First-principles data

At the DFT-r2SCAN level, AlGa₃Ca (I4mm) shows a unit cell volume of 201.8 Å³, a number of atoms in the cell of 10 and a volume per atom of 20.18 Å³.

At the r2SCAN+rVV10 level, Sn₃NiBa (I4mm) shows a unit-cell volume (Z = 2) of 252.1 Å³ and a volume per atom of 25.21 Å³.